Calculated properties

We ran r²SCAN on cubic Zn₂Pt₂O₇ (space group Fd3̄m) and found that its volume of the conventional unit cell (Z = 8) is 949.5 Å³.
When tetragonal CsPb₂I₅ (space group I4/mcm) is calculated with PBE, the cell volume (32 atoms) is 1424 Å³.
When Sc2TaFe (space group P4mm) is calculated with r²SCAN, the cell volume V is 77.16 Å³ and the number of formula units Z is 1.
When TaSn3S4Se4 (space group P3m1) is calculated with HSE06+D3(BJ), the cell volume is 276.5 Å³ and the number of atoms in the cell is 12.
We ran HSE06 on monoclinic La₃N₂S (space group C2/m) and found that its unit cell volume (Z = 2) is 246.2 Å³.
We ran PET-OMat-S (machine-learned potential) on tetragonal BaPtZn₂Sn (space group I4mm) and found that its conventional cell volume (10 atoms) is 240.5 Å³ and its volume per atom is 24.05 Å³.
When rutile platinum dioxide is calculated with PBEsol, the unit cell volume (Z = 2) is 65.25 Å³ and the volume per atom is 10.88 Å³.
When La2AlSi (space group Amm2) is calculated with PBEsol, the volume of the conventional unit cell is 210.7 Å³ and the number of atoms in the cell is 8.
We ran PBEsol on hexagonal titanium orthosilicate (space group P6₃mc) and found that its volume of the conventional unit cell (Z = 2) is 247.2 Å³ and its volume per atom is 20.60 Å³.
We ran PET-MAD-S 1.6 (machine-learned potential) on GaAl2NSb2 (space group P3m1) and found that its unit cell volume (6 atoms) is 134.6 Å³.
When triclinic Lu₈FeGe₃O₂₀ (space group P1) is calculated with r²SCAN, the volume of the conventional unit cell (32 atoms) is 426.9 Å³.
When tetragonal NaInS₂ (space group I4̄2d) is calculated with r²SCAN, the unit-cell volume is 424.6 Å³ and the number of formula units Z is 4.
We ran r²SCAN on cubic Ni₂Al₃In (space group Pn3̄m) and found that its cell volume V is 193.7 Å³, its number of atoms in the cell is 12 and its volume per atom is 16.14 Å³.
We ran SG4 on cubic MgY₂Al (space group Fm3̄m) and found that its volume of the unit cell is 388.4 Å³ and its number of formula units Z is 4.
When monoclinic Ag₄Bi (space group C2/m) is calculated with MS-PBEl, the unit-cell volume (10 atoms) is 196.1 Å³ and the volume per atom is 19.61 Å³.
We ran r²SCAN on monoclinic HfZrTi₂Si₈ (space group Cm) and found that its cell volume V is 368.5 Å³, its number of formula units Z is 2 and its volume per atom is 15.35 Å³.
We ran r²SCAN on CsRbFeH4 (space group I-4m2) and found that its unit cell volume (Z = 2) is 320.6 Å³.
When monoclinic Ag₃Cu₂NiSn₂ (space group Pm) is calculated with PBEsol, the unit cell volume is 126.5 Å³ and the number of formula units Z is 1.
We ran r²SCAN on orthorhombic Pt₅Ti₂Al₇ (space group Cmmm) and found that its volume of the unit cell is 412.1 Å³, its number of atoms in the cell is 28 and its volume per atom is 14.72 Å³.
We ran PBE on hexagonal Ti₃Ni₁₂Ga (space group P6̄m2) and found that its volume of the unit cell is 185.4 Å³, its number of formula units Z is 1 and its volume per atom is 11.59 Å³.
We ran r2SCAN+SOC on A15 Ti₃Ir (space group Pm3̄n) and found that its unit-cell volume (8 atoms) is 124.5 Å³ and its volume per atom is 15.57 Å³.
When rhombohedral Co₅Si₉P (space group R3m) is calculated with r²SCAN, the unit-cell volume (hexagonal axes) is 560.7 Å³ and the number of formula units Z is 3.
When BaPb3V2O8 (space group Amm2) is calculated with MACE-MPA-0 (machine-learned potential), the unit cell volume (28 atoms) is 415.5 Å³.
We ran r²SCAN on rhombohedral Ca₂Hf₇O₁₆ (space group R3̄) and found that its unit cell volume (hexagonal axes, 75 atoms) is 911.2 Å³.